DFT results

ZrZn3 [P63/mmc] was studied in MACE-MPA-0 (machine-learned potential), where its unit-cell volume (8 atoms) equals 132.4 Å³.
Within DFT-LDA, In2S3 [R-3c] is found to have a unit-cell volume (hexagonal axes) of 639.3 Å³ and a number of formula units Z of 6.
AuAlTi2O6 [Pmm2] was studied in DFT (PBEsol), where its unit-cell volume equals 135.6 Å³ and its number of formula units Z equals 1.
BaLa2Y2O7 [Cmc2_1] was studied in HSE06 hybrid DFT, where its unit-cell volume (Z = 4) equals 791.0 Å³.
Cs2KSc9Hf6N18 [P-31m] was studied in r2SCAN meta-GGA, where its unit-cell volume equals 470.9 Å³, its number of atoms in the cell equals 36 and its volume per atom equals 13.08 Å³.
Within HSE06 hybrid DFT, Sc2Mn3Fe [P6_3/mmc] (remark: doubtful) is found to have a unit-cell volume (Z = 2) of 227.1 Å³.
Ti2CrMo3N6 [P-31m] was studied in DFT (PBE), where its unit-cell volume equals 115.3 Å³ and its number of atoms in the cell equals 12.
TiSn3Se8 [P2/m] was studied in rVV10, where its unit-cell volume equals 311.4 Å³ and its number of formula units Z equals 1.
type-II clathrate Si [Fd-3m] was studied in r2SCAN meta-GGA, where its unit-cell volume (136 atoms) equals 3159 Å³.
PbZn4Se3Te2 [R3m] was studied in r2SCAN meta-GGA, where its unit-cell volume (hexagonal axes, Z = 3) equals 826.4 Å³.
Within MACE-MPA-0 (machine-learned potential), Ta3WN4 [C2] is found to have a unit-cell volume (Z = 2) of 170.7 Å³.
Pb2TiCrO6 [P4/mmm] was studied in WC, where its unit-cell volume equals 117.3 Å³, its number of atoms in the cell equals 10 and its volume per atom equals 11.73 Å³.